Task: estimate the DFT-r2SCAN result for ordered In0.5Al0.5Ge in P4/mmm.
Answer: cell volume 81.46 Å³ and number of atoms in the cell 4

Q: What does DFT-PBE give for Al2 As1 In2 Sb3 in Pmm2?
A: The cell volume (8 atoms) is 253.7 Å³ and the volume per atom is 31.71 Å³.

Q: What does PET-OMAD-S (machine-learned potential) give for Ge4 Mo1 Ti1 in F222?
A: The cell volume (Z = 4) is 363.0 Å³.

Q: What does PET-OMat-S (machine-learned potential) give for Al1 C1 La1 Y2 in P4/mmm?
A: The cell volume (Z = 1) is 124.7 Å³.

Q: What does DFT-r2SCAN give for Cl2 Na1 Tl1 in R-3m?
A: The cell volume (hexagonal axes) is 326.5 Å³, the number of atoms in the cell is 12 and the volume per atom is 27.21 Å³.

Q: What does DFT-PBEsol give for Na2O in Pnma?
A: The cell volume is 158.3 Å³, the number of atoms in the cell is 12 and the volume per atom is 13.19 Å³.

Task: estimate the DFT-r2SCAN result for C3 Ta2 Zr2 in R-3m.
Answer: cell volume (hexagonal axes) 281.2 Å³, number of atoms in the cell 21 and volume per atom 13.39 Å³

Q: What does PET-OMat-S (machine-learned potential) give for Ca2 Ge1 S8 Sn1 Sr4 in C2/m?
A: The cell volume is 818.6 Å³ and the number of formula units Z is 2.

Task: estimate the DFT (LDA) result for marcasite-type OsP2.
Answer: cell volume (6 atoms) 87.08 Å³

Q: What does HSEsol give for Li4 Se3 Sn1 Te1 in Aea2?
A: The cell volume is 1764 Å³ and the number of atoms in the cell is 72.

Q: What does PET-OMAD-S (machine-learned potential) give for Al2 C2 Mo1 W3 in P3m1?
A: The cell volume is 105.1 Å³ and the number of formula units Z is 1.

Task: estimate the DFT-r2SCAN result for F3 Ge1 Rb1 in P21/m.
Answer: cell volume (10 atoms) 197.7 Å³

Task: estimate the DFT-r2SCAN result for Cd2 S1 Se3 Zn2 in Amm2.
Answer: cell volume 396.4 Å³, number of formula units Z 2 and volume per atom 24.78 Å³

Task: estimate the optB88-vdW result for Bi3 Li2 Na1 S6 in C2/m.
Answer: cell volume (Z = 2) 549.2 Å³

Q: What does DFT-PBEsol give for Cd4 N7 Ti8 in P-3m1?
A: The cell volume (19 atoms) is 225.2 Å³ and the volume per atom is 11.85 Å³.

Q: What does DFT-PBEsol give for Ge2 In2 S7 in C2/m?
A: The cell volume (Z = 2) is 523.4 Å³.